When CuAg3 (space group Pm-3m) is calculated with PET-OMat-S (machine-learned potential), the unit cell volume is 65.50 Å³ and the number of atoms in the cell is 4.
We ran DFT (r2SCAN) on AgAl3As2Te2 (space group P-4m2, #115) and found that its unit cell volume (Z = 1) is 212.4 Å³.
We ran hybrid DFT (HSE06) on CdZn2STeSe (space group Cm, #8) and found that its unit-cell volume is 618.3 Å³ and its number of formula units Z is 4.
We ran hybrid DFT (HSE06) on ordered Cd0.5Zn0.5S (space group P-4m2, #115) and found that its conventional cell volume (4 atoms) is 90.32 Å³ and its volume per atom is 22.58 Å³.
When In2Ga2SbAs3 (space group R3m, #160) is calculated with DFT (LDA), the unit cell volume (hexagonal axes) is 631.7 Å³ and the number of formula units Z is 3.
We ran DFT (r2SCAN) on Ti2RhCu3Al2 (space group P3m1, #156) and found that its volume of the unit cell is 114.1 Å³ and its number of formula units Z is 1.
We ran DFT (r2SCAN) on CuZnHgBTe4 (space group I-4, #82) and found that its volume of the unit cell is 420.1 Å³ and its number of formula units Z is 2.
We ran DFT (r2SCAN) on LiSb (space group P4/mmm, #123) and found that its volume of the conventional unit cell is 43.22 Å³ and its number of formula units Z is 1.
When Nb2Ni (space group Fmmm, #69) is calculated with r²SCAN+rVV10, the cell volume V (12 atoms) is 183.1 Å³.
We ran r²SCAN+U on Ra4Cu2Sc2O9 (space group Fmmm, #69) and found that its cell volume V is 1138 Å³ and its number of formula units Z is 4.
We ran DFT (PBEsol) on Hg2Al3InSe8 (space group C2, #5) and found that its unit cell volume is 726.7 Å³ and its number of formula units Z is 2.
We ran r²SCAN+rVV10 on K4Ru2TaNbO12 (space group P4/mmm) and found that its unit cell volume (20 atoms) is 242.2 Å³.
When ZrSi3CGe3 (space group R3m) is calculated with DFT (PBEsol), the cell volume (hexagonal axes, 24 atoms) is 472.1 Å³ and the volume per atom is 19.67 Å³.
We ran r²SCAN+D3(BJ) on V3S2Se4 (space group P-3m1, #164) and found that its conventional cell volume is 174.5 Å³ and its number of formula units Z is 1.
We ran DFT (r2SCAN) on ZnNiPd6 (space group P4/mmm, #123) and found that its volume of the conventional unit cell (8 atoms) is 114.6 Å³.
When Cu2CdSiTe4 (space group Ama2, #40) is calculated with PBEsol+D3(BJ), the conventional cell volume (32 atoms) is 841.2 Å³.
We ran DFT (PBEsol) on Sn2ZrTiO6 (space group R3m, #160) and found that its unit cell volume (hexagonal axes) is 400.8 Å³ and its number of formula units Z is 3.
We ran DFT (LDA) on MoSiC2 (space group P63mc, #186) and found that its cell volume V (8 atoms) is 89.98 Å³.
When AgCrZrSe4 (space group P2/m, #10) is calculated with SevenNet-l3i5 (machine-learned potential), the unit cell volume (Z = 1) is 166.5 Å³ and the volume per atom is 23.78 Å³.
When Sr2CN2F2 (space group P-3m1, #164) is calculated with SevenNet-l3i5 (machine-learned potential), the conventional cell volume (7 atoms) is 121.7 Å³.
When AgHfGe2O7 (space group C2, #5) is calculated with DFT (r2SCAN), the unit cell volume is 290.4 Å³, the number of atoms in the cell is 22 and the volume per atom is 13.20 Å³.
We ran DFT (PBEsol) on rock-salt BaS (space group Fm-3m) and found that its unit cell volume (Z = 4) is 257.5 Å³.
We ran DFT (PBEsol) on Nb4Ru (space group I4/m, #87) and found that its cell volume is 166.0 Å³ and its number of formula units Z is 2.
We ran r²SCAN+rVV10 on Tl4OBrCl (space group P21/m, #11) and found that its unit cell volume (14 atoms) is 410.8 Å³.